r2SCAN+U+rVV10 gives KVBrCl<sub>4</sub> (No. 12) a magnetic moment of 1.00 μB per formula unit. r2SCAN gives Cs2RbCuSiTe4 (Cm) a magnetic moment of 0.00 μB per formula unit. r2SCAN+rVV10 predicts that HoLuS<sub>3</sub> (No. 146) (remark: 4f moments left out) has a magnetic moment of 0.00 μB per formula unit. r2SCANh gives monoclinic Cu<sub>2</sub>GeS<sub>3</sub> a magnetic moment of 0.00 μB per formula unit. r2SCAN+rVV10 predicts that Sc<sub>5</sub>Se<sub>4</sub>S (No. 87) has a magnetic moment of 0.00 μB per formula unit. r2SCAN predicts that Ti<sub>5</sub>NiN (No. 36) (remark: the magnetic order is undecided) has a magnetic moment of 0.57 μB per formula unit. r2SCAN predicts that Cu<sub>2</sub>Ru<sub>2</sub>O<sub>5</sub> (No. 5) has a magnetic moment of 0.11 μB per formula unit. r2SCAN predicts that CoIn<sub>2</sub> (No. 70) (remark: the magnetic order is undecided) has a magnetic moment of 0.00 μB per formula unit. r2SCANh predicts that TlBO3 (R-3c) has a magnetic moment of 0.00 μB per formula unit. r2SCAN predicts that PbFCl-type NdOCl (remark: other calculations of this phase find no net moment) has a magnetic moment of 3.0 μB per formula unit. r2SCAN gives MnCo3 (P4/mmm) a magnetic moment of 9.18 μB per formula unit. r2SCAN gives Ca<sub>2</sub>MgAl<sub>2</sub> (No. 71) a magnetic moment of 0.00 μB per formula unit.